DFT results

According to DFT-r2SCAN, Ga3Cu4Y2Ge (P-4m2) has a partial DOS of Y 4d states at EF per eV and Y atom of 0.74, a partial DOS of Cu 3d states at EF per eV and Cu atom of 0.12, a partial DOS of Ga 4s states at EF per eV and Ga atom of 0.049, a partial DOS of Ga 4p states at EF per eV and Ga atom of 0.42, a partial DOS of Ge 4s states at EF per eV and Ge atom of 0.043 and a partial DOS of Ge 4p states at EF per eV and Ge atom of 0.24.